Simulation summary

[r²SCAN, quasi-harmonic to first order, at constant pressure, with the electrons' part, if any] elpasolite Cs2KFeF6: r2SCAN-calculated heat capacity Cp at 300 K = 234 J/(mol K)
[r²SCAN] LaEuPd2 intermetallic [Amm2, no. 38]: energy above the convex hull = 0.0 meV per atom, cohesive energy = 4.36 eV atom⁻¹, DOS at the Fermi level = 0.75 per eV per atom, γ_bare = 7.08 mJ/(mol K²), density ρ = 8.29 g/cm3
[PBEsol+DMFT] titanium selenide (TiSe) [Pm-3m, no. 221]: linear specific heat coefficient γ = 1.886 mJ/(mol K²)
[r²SCAN] NaLa2(CO3)3F [P-6m2, no. 187]: lattice vibrational entropy at 50 K = 22 J/(mol K), lattice vibrational entropy at 100 K = 86 J/(mol K), lattice vibrational entropy at 200 K = 214 J/(mol K), lattice vibrational entropy at 298 K = 310 J/(mol K), lattice vibrational entropy at 600 K = 522 J/(mol K), lattice vibrational entropy at 1000 K = 702 J/(mol K)
[r²SCAN] Ag2RuF8 [C2/m]: lattice vibrational entropy at 50 K = 58 J/(mol K), lattice vibrational entropy at 100 K = 132 J/(mol K), lattice vibrational entropy at 200 K = 253 J/(mol K), lattice vibrational entropy at 298 K = 342 J/(mol K), lattice vibrational entropy at 600 K = 517 J/(mol K), lattice vibrational entropy at 1000 K = 653 J/(mol K)
[r²SCAN] Ba2Pd4Ga3Sn intermetallic [P-4m2, no. 115]: energy above the convex hull = 61 meV per atom, cohesive energy = 3.93 eV atom⁻¹, DOS at the Fermi level = 0.50 per eV per atom, γ_bare = 11.8 mJ/(mol K²), density ρ = 7.75 g/cm3, spin-orbit-corrected formation energy per atom = -0.703 eV atom⁻¹
[r²SCAN] Sr8MgGa2 [C2/m]: energy above the convex hull = 56 meV per atom, cohesive energy = 2.12 eV atom⁻¹, DOS at the Fermi level = 0.47 per eV per atom, γ_bare = 12.1 mJ/(mol K²), density ρ = 3.05 g/cm3
[r²SCAN] Mg3IrPd2In3 [P-62m]: energy above the convex hull = 57 meV per atom, cohesive energy = 3.53 eV atom⁻¹, DOS at the Fermi level = 0.34 per eV per atom, γ_bare = 7.29 mJ/(mol K²), density ρ = 8.21 g/cm3, spin-orbit-corrected formation energy per atom = -0.449 eV atom⁻¹
[r²SCAN] nickel gallium boride (Ni10GaB3) [Fm-3m, no. 225]: energy above the convex hull = 30 meV per atom, cohesive energy = 5.12 eV atom⁻¹, DOS at the Fermi level = 0.52 per eV per atom, γ_bare = 17.4 mJ/(mol K²), density ρ = 8.30 g/cm3
[PBEsol+DMFT] RhCo2 intermetallic [P4/nmm, no. 129], (100) face, slab thickness = 3.9 Å: linear specific heat coefficient γ = 71.58 mJ/(mol K²)
[PET-MAD, harmonic, at constant volume, on a structure that the potential relaxed and DFT didn't] gold tantalum oxide (AuTaO4) [P2_1/c, no. 14]: harmonic phonon heat capacity at 298 K calculated with a machine-learned potential = 114.6 J/(mol K)
[r²SCAN] Pd8Si2S [C2/m]: energy above the convex hull = 53 meV per atom, cohesive energy = 4.58 eV atom⁻¹, DOS at the Fermi level = 0.35 per eV per atom, γ_bare = 9.1 mJ/(mol K²), density ρ = 9.70 g/cm3
[PBEsol+DMFT] Zr2TiSe3Te3 [P3m1]: linear specific heat coefficient γ = 5.688 mJ/(mol K²)
[r²SCAN] Ag4P2S7 [C2/c, no. 15]: lattice vibrational entropy at 50 K = 88 J/(mol K), lattice vibrational entropy at 100 K = 190 J/(mol K), lattice vibrational entropy at 200 K = 344 J/(mol K), lattice vibrational entropy at 298 K = 454 J/(mol K), lattice vibrational entropy at 600 K = 666 J/(mol K), lattice vibrational entropy at 1000 K = 828 J/(mol K)
[r²SCAN] Sr2Cu2TeO6Br2 [P2_1/c, no. 14]: heat capacity at constant volume (50 K) = 75 J/(mol K), heat capacity at constant volume (100 K) = 146 J/(mol K), heat capacity at constant volume (200 K) = 225 J/(mol K), heat capacity at constant volume (298 K) = 265 J/(mol K), heat capacity at constant volume (600 K) = 307 J/(mol K), heat capacity at constant volume (1000 K) = 317 J/(mol K)
[r²SCAN] VCo intermetallic [Pm-3m, no. 221]: energy above the convex hull = 0.0 meV per atom, cohesive energy = 4.85 eV atom⁻¹, DOS at the Fermi level = 0.42 per eV per atom, γ_bare = 2.00 mJ/(mol K²), density ρ = 7.57 g/cm3